Calculated properties

Cl2Hg in P-3m1, trigonal
functional: r²SCAN+D3(BJ)
remark: doubtful: two programs disagree under rev-vdW-DF2
unit cell volume (Z = 1): 76.74 Å³

AuB3HfMg in P-3m1, trigonal
functional: DFT-r2SCAN
cell volume: 142.6 Å³
number of atoms in the cell: 12

Al6As2PSb3 in Cm, monoclinic
functional: SevenNet-l3i5 (machine-learned potential)
volume of the unit cell (Z = 2): 635.2 Å³

Cu5O8Zn3 in P4mm, tetragonal
functional: PBE+D3(BJ)
volume of the conventional unit cell (Z = 1): 195.6 Å³
volume per atom: 12.23 Å³

OPbSc3 in Pm-3m, cubic
functional: DFT-PBE
unit cell volume: 90.40 Å³
number of atoms in the cell: 5

PdSnY in P-62m, hexagonal
functional: DFT-r2SCAN
unit cell volume (Z = 3): 195.5 Å³

zinc blende CdTe
functional: DFT-PBE
unit cell volume: 291.9 Å³
number of formula units Z: 4
volume per atom: 36.49 Å³

Ga2Al2As3Sb in Fmm2
functional: MACE-MPA-0 (machine-learned potential)
cell volume (32 atoms): 797.7 Å³

AgFSrTe in P4/nmm, tetragonal
functional: DFT-HSE06
volume of the unit cell (Z = 2): 183.3 Å³
volume per atom: 22.91 Å³

TiNbAgAl5 in P4/mmm
functional: BEEF-vdW
volume of the unit cell (8 atoms): 132.4 Å³

Sb2Se2Te in R3m, rhombohedral
functional: MACE-MPA-0+D3(BJ) (machine-learned potential)
conventional cell volume (hexagonal axes, 15 atoms): 418.9 Å³
volume per atom: 27.93 Å³

N3V4 in I4/mmm, tetragonal
functional: PET-MAD-S 1.6 (machine-learned potential)
volume of the unit cell: 130.6 Å³
number of formula units Z: 2

Ag2BeSe4Sn in I-42m, tetragonal
functional: DFT-r2SCAN
unit cell volume (Z = 2): 391.5 Å³

Pt in Fm-3m
functional: SevenNet-l3i5 (machine-learned potential)
volume of the conventional unit cell: 62.90 Å³
number of atoms in the cell: 4

F7FrHg2 in Cmmm, orthorhombic
functional: r²SCAN+rVV10
cell volume V (Z = 2): 362.6 Å³

CMo3NTa in Cm, monoclinic
functional: DFT-r2SCAN
cell volume (Z = 2): 151.1 Å³

AgBiOTe in P4/nmm
functional: DFT-PBEsol
unit cell volume (8 atoms): 164.4 Å³

fcc La in Fm-3m, cubic
functional: PET-OMAD-S (machine-learned potential)
cell volume V (4 atoms): 135.0 Å³

LiRhSi2 in P21/m
functional: DFT-HSE06
unit cell volume (Z = 2): 112.9 Å³

fcc Mg
functional: DFT-PBE
conventional cell volume: 91.75 Å³
number of atoms in the cell: 4

KCuS in Pnma
functional: DFT-PBE
conventional cell volume: 381.5 Å³
number of formula units Z: 4

AsIn6P5 in Pmm2, orthorhombic
functional: PET-OMAD-S (machine-learned potential)
unit-cell volume: 310.3 Å³
number of formula units Z: 1
volume per atom: 25.86 Å³

LiMn9Ge8Te18 in Cmmm
functional: DFT-r2SCAN
cell volume V: 2033 Å³
number of formula units Z: 2

ClFOPb2 in Cmme, orthorhombic
functional: DFT-r2SCAN
volume of the conventional unit cell (20 atoms): 420.8 Å³

Ge3P4 in P-43m, cubic
functional: DFT (LDA)
volume of the conventional unit cell (Z = 1): 134.0 Å³

AgLaYZn in F-43m, cubic
functional: DFT-HSE06
unit cell volume (16 atoms): 413.9 Å³

HfZrN2 in Pmma
functional: DFT-PBEsol
conventional cell volume: 92.54 Å³
number of formula units Z: 2

Al2FeO4 in I4_1/amd, tetragonal
functional: r²SCAN+U
volume of the conventional unit cell (28 atoms): 271.0 Å³

GeSe8SiZr2 in Pmmm, orthorhombic
functional: MACE-MPA-0 (machine-learned potential)
unit cell volume: 302.8 Å³
number of formula units Z: 1

O5PmScSi in C2/c, monoclinic
functional: DFT-r2SCAN
volume of the unit cell (64 atoms): 827.5 Å³

Ga5InSb6 in P3m1, trigonal
functional: DFT-PBEsol
unit cell volume (12 atoms): 354.4 Å³
volume per atom: 29.54 Å³

GaIn2STe2 in P4mm, tetragonal
functional: DFT (LDA)
unit cell volume: 159.5 Å³
number of formula units Z: 1